Calculated properties

Formula; Symmetry; Case; Theory; Surface electron affinity (semilocal DFT) [eV]; Surface ionisation potential from a semi-local functional [eV]
Ba5Nb2O9(O2); C2/c; (001) surface; r²SCAN+rVV10; -0.05; 3.10